Computed values

- Y₂Ir₇B₃ (P6/mmm, hexagonal): DFT-r2SCAN cell volume (Z = 2) 345.4 Å³
- NaBeCl₃ (P1̄, triclinic): r²SCAN0 cell volume (Z = 2) 239.9 Å³
- tetragonal thallium indium ditelluride (I4/mcm, tetragonal): DFT-HSE06 cell volume 541.9 Å³, number of atoms in the cell 16, volume per atom 33.87 Å³
- chalcopyrite copper aluminium diselenide: DFT-PBE cell volume (Z = 4) 356.4 Å³
- Na₂SiSe₃ (Cc, monoclinic): DFT-r2SCAN cell volume 621.1 Å³, number of formula units Z 4
- InGaSb₂ (P3m1, trigonal): DFT-PBE cell volume (4 atoms) 133.0 Å³
- CaLaAlO4 (I4mm): HSEsol cell volume (14 atoms) 164.5 Å³
- Fr₃CsPt₂H₄ (Amm2, orthorhombic): DFT-PBEsol cell volume (Z = 2) 514.4 Å³
- C₉H₈INO₂S (P1̄, triclinic): rVV10 cell volume (44 atoms) 519.8 Å³
- MnPd₃Ni₄ (I4/mmm, tetragonal): DFT-PBEsol cell volume (16 atoms) 197.4 Å³
- GaP (P-6m2): PET-MAD-S 1.6 (machine-learned potential) cell volume (2 atoms) 34.86 Å³
- TiFe₁₅Al₄ (P4/mmm, tetragonal): DFT-PBE cell volume 244.0 Å³, number of atoms in the cell 20
- NaNbO₂ (R3m, rhombohedral): DFT-PBEsol cell volume (hexagonal axes) 131.0 Å³, number of formula units Z 3
- InAl₂C (C2/m, monoclinic): vdW-DF2 cell volume (8 atoms) 138.2 Å³
- B2PN (Pm): r²SCAN+rVV10 cell volume 200.1 Å³, number of formula units Z 4
- NaWS₄ (P1, triclinic): r²SCAN+rVV10 cell volume (24 atoms) 509.0 Å³
- Ba₂YZn₄O₈ (Cmmm, orthorhombic): MACE-MPA-0 (machine-learned potential) cell volume 435.8 Å³, number of atoms in the cell 30
- NaScCdF₆ (P3, trigonal): r²SCAN+SOC cell volume 98.75 Å³, number of formula units Z 1
- CrMnP₂ (Pmc2₁, orthorhombic): DFT-r2SCAN cell volume (8 atoms) 112.0 Å³
- Y₂Sc₂AlN₅ (C2/m, monoclinic): DFT-PBEsol cell volume 238.6 Å³, number of atoms in the cell 20
- zinc-blende GaBi (F-43m): DFT-PBE cell volume 267.2 Å³, number of formula units Z 4
- TaGe2 (P6222): MACE-MPA-0 (machine-learned potential) cell volume (9 atoms) 145.8 Å³
- GeSiCSn (Pmm2, orthorhombic): MACE-MPA-0 (machine-learned potential) (remark: doubtful: it relaxed to a cell whose proportions differ from the given one's by over 8%) cell volume (Z = 1) 72.53 Å³
- Ni4Zn3Si3 (Pm): DFT (LDA) cell volume (Z = 1) 121.9 Å³, volume per atom 12.19 Å³